Computed values

With DFT (r2SCAN), we obtain for tetragonal Ni2CuZn2Si (space group No. 123) a magnetic moment of 0.00 μB per atom.
Calculations on tetragonal Y2Ir4SnGe3 (space group No. 115) with DFT (r2SCAN) yield an Y-4d N(E_F) per eV per Y atom of 0.59, an Ir-5d N(E_F) per eV per Ir atom of 0.41, a Sn-5s N(E_F) per eV per Sn atom of 0.023, a Sn-5p N(E_F) per eV per Sn atom of 0.37, a Ge-4s N(E_F) per eV per Ge atom of 0.031 and a Ge-4p N(E_F) per eV per Ge atom of 0.29.
Calculations on monoclinic RbAu(SeO4)2 (space group No. 12) with DFT (r2SCAN) yield an EFG V_zz (Rb) of 5.27 ×10²¹ V/m², an EFG asymmetry parameter η at the Rb site of 0.04, an unsigned quadrupole coupling constant (QCC) of Rb of 17.0 MHz, a highest Rb NQR frequency of 8.51 MHz, an EFG V_zz (Se) of -12.0 ×10²¹ V/m² and an EFG asymmetry parameter η at the Se site of 0.47.
Calculations on trigonal CsKZrCl6 (space group No. 163) with r2SCAN+rVV10 yield an effective mass of electrons of 18.00 m_0.
Calculations on NbVO4 (space group C2/m) (at 600 K) with r2SCAN+U yield an a-axis lattice thermal conductivity of a single 100 nm grain of 3.9 W/(m K), a lattice contribution to the thermal conductivity along b within one grain of size 100 nm of 6.8 W/(m K) and an intragranular κ_lat along the c axis (grain size 100 nm) of 4.0 W/(m K).
With DFT (r2SCAN), we obtain for a (100)-oriented surface of tetragonal Nb2CrB2 (space group No. 127) (top layer Cr, then B) a work function φ of 3.92 eV.
Calculations on monoclinic RuAsTe (space group No. 14) with DFT (r2SCAN) yield an average distance from the Te site to its 4 nearest neighbors of 2.612 Å.
With DFT (r2SCAN), we obtain for orthorhombic Sr2Rh3Ir2B4 (space group No. 69) a resistivity–mean free path product along the worst axis of 23.5 ×10⁻¹⁶ Ω m².
With r2SCAN+rVV10, we obtain for trigonal In2Sn2Bi (space group No. 164) a real part ε_1 of the complex permittivity for 633 nm light of -40 and an imaginary part of the dielectric function at 633 nm of 28.
Calculations on CoB2O4 (space group C2/c) with r2SCAN+U yield an energy above hull (E_hull) of 47 meV/atom and a calculated density of 4.35 g cm⁻³.
Calculations on hexagonal Y3MnInS7 (space group No. 173) with DFT (r2SCAN) yield an EFG V_zz (Y) of -5.72 ×10²¹ V/m², an EFG asymmetry parameter η at the Y site of 0.10, an EFG V_zz (Mn) of -0.064 ×10²¹ V/m², an EFG asymmetry parameter η at the Mn site of 0.00, an unsigned quadrupole coupling constant (QCC) of Mn of 0.511 MHz and a highest Mn NQR frequency of 0.153 MHz.
Calculations on triclinic NH4Fe(SO4)2·2H2O (space group No. 1) with hybrid DFT (HSE06) yield a largest unsigned sphere-projected magnetic moment among iron sites of 4.09 Bohr magnetons.
Calculations on Pt3Sn(111) on top of CdF2(110) (fluorite structure) with r2SCAN+rVV10 (remark: this method failed a lab check: a work of adhesion's change between two substrates) yield a work of separation (WoS) of 1.04 J/m2, a work of adhesion (limited to the metal's work of cohesion) of 1.04 J/m2 and a contact angle of 113 degrees.
With r2SCAN+rVV10, we obtain for orthorhombic NiVTe2 (space group No. 53) a mean Bader effective charge Q_B of Ni of -0.26 e, a mean Bader effective charge Q_B of V of 1.09 e and a mean Bader effective charge Q_B of Te of -0.42 e.
Calculations on orthorhombic TaVMo14 (space group No. 65) with DFT (r2SCAN) yield a density of states at the Fermi energy including spin-orbit interaction of 0.48 per eV per atom.
With MS0, we obtain for K2Ca2AsP (space group P4mm) (remark: doubtful: it includes the strain energy of another functional's geometry) a KCaAs–KCaP mixing energy (P4/nmm endmembers as reference) of 1.820 meV/atom.
With r2SCAN+SOC, we obtain for BaGaSbF (space group P4/nmm) a formation energy of -1.91 eV per atom.
Calculations on tetragonal Ti2AgN (space group No. 129) with DFT (r2SCAN) yield a calculated density of 6.69 g cm⁻³, a ΔE vs. competing phases of 84 meV/atom, a cohesive energy E_c of 5.27 eV per atom and an electronic density of states at the Fermi level N(E_F) of 0.46 per eV per atom.
Calculations on orthorhombic Ag2HgGeS4 (space group No. 33) with DFT (r2SCAN) yield a calculated E_gap of 0.85 eV.
With r2SCAN+U+rVV10, we obtain for CH2CoO3 (space group R-3) an EFG V_zz (Co) of 10.7 ×10²¹ V/m², an EFG asymmetry parameter η at the Co site of 0.27, an unsigned quadrupole coupling constant (QCC) of Co of 108 MHz, a highest Co NQR frequency of 23.0 MHz, an EFG V_zz (C) of 4.09 ×10²¹ V/m² and an EFG asymmetry parameter η at the C site of 0.52.
With r2SCAN+rVV10, we obtain for Ba2GeP2 (space group P21/c) (at 300 K) a wavenumber below which modes carry 50% of the heat in a polycrystal with 100 nm grains of 43 cm⁻¹ and a wavenumber below which modes carry 90% of the heat in a polycrystal with 100 nm grains of 89 cm⁻¹.
With DFT (r2SCAN), we obtain for B1 vanadium carbide an elastic constant C11 of 669 GPa, an elastic constant C12 of 150 GPa and an elastic constant C44 of 210 GPa.
With Meep, on r2SCAN, we obtain for tetragonal Fe3Ni12Rh (space group No. 123) a dense L/S contrast of the mask of 94.7 % and a best focus (BF) difference between two pitches on the photomask of 9.5 nm.
With DFT (r2SCAN), we obtain for hexagonal Ca3AgIn3Si2 (space group No. 189) an average atomic basin volume of calcium from Bader analysis of 14.4 Å³, an average atomic basin volume of silver from Bader analysis of 25.6 Å³, an average atomic basin volume of indium from Bader analysis of 26.0 Å³ and an average atomic basin volume of silicon from Bader analysis of 31.2 Å³.